Simulation summary

We ran DFT-LDA on hcp Hf (P63/mmc, hexagonal) and found that its unit cell volume is 41.82 Å³ and its number of atoms in the cell is 2.

We ran PET-OMat-S (machine-learned potential) on FePt5 (Cmmm, orthorhombic) and found that its unit cell volume is 181.6 Å³, its number of atoms in the cell is 12 and its volume per atom is 15.13 Å³.

We ran optPBE-vdW on Hg4ZnSe4Te (Imm2, orthorhombic) and found that its unit cell volume is 619.2 Å³ and its number of formula units Z is 2.

We ran r2SCAN+rVV10 on Se (P42/mnm, tetragonal) (remark: doubtful: the k-mesh, or the interpolation on it, may be too coarse) and found that its unit cell volume is 106.8 Å³ and its number of atoms in the cell is 4.

We ran PBE+D3(BJ) on WTiS2Te2 (P3m1) and found that its unit cell volume is 126.9 Å³ and its number of atoms in the cell is 6.

When MoNi2Cu (P4/mmm, tetragonal) is calculated with PET-OMat-S (machine-learned potential), the unit cell volume is 48.91 Å³ and the number of atoms in the cell is 4.

When NbRuSi2 (P4/nmm) is calculated with HSE12s, the unit cell volume is 117.7 Å³ and the number of atoms in the cell is 8.

We ran r2SCAN meta-GGA on Ir3Ge7-type Mo3Sb7 and found that its unit cell volume (40 atoms) is 890.7 Å³.

We ran r2SCAN+rVV10 on HfCo2Au (P4/mmm) and found that its unit cell volume (Z = 1) is 55.94 Å³.

We ran DFT (PBEsol) on MgSbTe2Br (C2/m, monoclinic) and found that its unit cell volume is 611.1 Å³ and its number of atoms in the cell is 20.

We ran r2SCAN+rVV10 on Te2BrCl (C2/m, monoclinic) and found that its unit cell volume is 505.1 Å³, its number of formula units Z is 4 and its volume per atom is 31.57 Å³.

We ran r2SCAN meta-GGA on Hf4FeZn (P4/mmm, tetragonal) (remark: doubtful: a missing or small moment may come from starting with too little spin, or none) and found that its unit cell volume is 110.7 Å³ and its number of formula units Z is 1.

When KLiAgAsS4 (I-4, tetragonal) is calculated with r2SCAN+rVV10, the unit cell volume is 359.4 Å³ and the number of formula units Z is 2.

We ran DFT (PBEsol) on alpha-cristobalite SiO2 (P41212) and found that its unit cell volume (12 atoms) is 177.7 Å³.

When Cu5Ge2Se7 (C2, monoclinic) is calculated with r2SCAN meta-GGA, the unit cell volume (Z = 2) is 595.3 Å³.

We ran r2SCAN+D3(BJ)-ATM on BeCd3Te4 (P3m1, trigonal) and found that its unit cell volume (8 atoms) is 252.7 Å³.

When TiMo4Al (C2/m) is calculated with EAM (force field), the unit cell volume is 193.5 Å³ and the number of formula units Z is 2.

We ran r2SCAN-L on BaMgAg2Al2 (P-3m1, trigonal) and found that its unit cell volume (Z = 1) is 144.0 Å³.

We ran PET-OMAD-S (machine-learned potential) on PtSTe (F-43m, cubic) and found that its unit cell volume (48 atoms) is 1178 Å³.

When SrYIr4 (F-43m, cubic) is calculated with N12-SX, the unit cell volume is 443.6 Å³ and the number of formula units Z is 4.

We ran DFT (PBEsol) on Y2Si3N6 (C2/m) and found that its unit cell volume is 272.1 Å³ and its number of formula units Z is 2.

When ordered K0.5Na0.5SbSe2 (P1, triclinic) is calculated with r2SCAN+rVV10, the unit cell volume is 483.5 Å³ and the number of atoms in the cell is 16.

We ran MACE-MPA-0+D3(BJ) (machine-learned potential) on CsLiTa2O6 (Fm-3m, cubic) and found that its unit cell volume is 527.2 Å³ and its number of formula units Z is 4.

We ran PET-OMat-S (machine-learned potential) on Ir5Ni2Si2Ge2 (P3m1, trigonal) and found that its unit cell volume is 156.2 Å³ and its number of atoms in the cell is 11.